Ruddlesden-Popper BaGd₂Mn₂O₇ (P4₂/mnm) by r²SCAN+U -> mean Bader charge (Ba) 1.56 e, mean Bader charge (Gd) 2.13 e, mean Bader charge (Mn) 1.77 e, mean Bader charge (O) -1.34 e
TiVMn (Amm2) by r²SCAN -> mean Bader charge (Ti) 1.16 e, mean Bader charge (V) -0.19 e, mean Bader charge (Mn) -0.98 e
Ca(H2PO4)2·H2O (P-1) by r²SCAN+rVV10 -> mean Bader charge (Ca) 1.68 e, mean Bader charge (H) 0.66 e, mean Bader charge (P) 3.88 e, mean Bader charge (O) -1.49 e
Ti₃TaN₂ (Cmcm) by r²SCAN -> mean Bader charge (Ti) 1.23 e, mean Bader charge (Ta) 0.24 e, mean Bader charge (N) -1.97 e
BaCd2SbAs (P3m1) by r²SCAN+rVV10 -> mean Bader charge (Ba) 1.32 e, mean Bader charge (Cd) 0.41 e, mean Bader charge (Sb) -0.98 e, mean Bader charge (As) -1.16 e
Rh₂ZnAl₈ (C2/m) by r²SCAN -> mean Bader charge (Zn) -1.18 e
BaLaCuS3 (Pnma) by r²SCAN -> mean Bader charge (Ba) 1.48 e, mean Bader charge (La) 1.88 e, mean Bader charge (Cu) 0.43 e, mean Bader charge (S) -1.26 e
La2Pd5P2 (P4/mmm) by r²SCAN -> mean Bader charge (La) 1.59 e, mean Bader charge (Pd) -0.44 e, mean Bader charge (P) -0.49 e
HfZrMoPd (P4mm) by r²SCAN -> mean Bader charge (Hf) 1.27 e, mean Bader charge (Zr) 1.28 e, mean Bader charge (Mo) -1.15 e, mean Bader charge (Pd) -1.40 e
antiperovskite Fe₃SnC by r²SCAN -> mean Bader charge (Fe) 0.45 e, mean Bader charge (Sn) 0.06 e, mean Bader charge (C) -1.42 e
ordered K₂Mg₀.₅Zn₀.₅Sn (C2/m) by r²SCAN -> mean Bader charge (K) 0.73 e, mean Bader charge (Mg) 1.13 e, mean Bader charge (Zn) -0.45 e, mean Bader charge (Sn) -1.79 e
C₁₄H₁₄IN₃O₃S (P1̄) by r²SCAN+rVV10 -> mean Bader charge (C) 0.24 e, mean Bader charge (H) 0.08 e, mean Bader charge (O) -1.32 e, mean Bader charge (N) -1.36 e, mean Bader charge (S) 3.15 e, mean Bader charge (I) 0.47 e
Ce(AsO₄)F (Pnma) by r²SCAN -> mean Bader charge (Ce) 2.59 e, mean Bader charge (As) 2.88 e, mean Bader charge (O) -1.19 e, mean Bader charge (F) -0.72 e
C₂H₃KS₃ (P2₁/c) by r²SCAN+rVV10 -> mean Bader charge (K) 0.83 e, mean Bader charge (C) -0.44 e, mean Bader charge (H) 0.08 e, mean Bader charge (S) -0.06 e
ordered BaI₁.₅Br₀.₅ (C2/m) by r²SCAN+rVV10 -> mean Bader charge (Ba) 1.53 e, mean Bader charge (I) -0.75 e, mean Bader charge (Br) -0.80 e
C22H30NiS4 (P-1) by r²SCAN+rVV10 -> mean Bader charge (Ni) 0.52 e, mean Bader charge (C) -0.05 e, mean Bader charge (H) 0.05 e, mean Bader charge (S) -0.21 e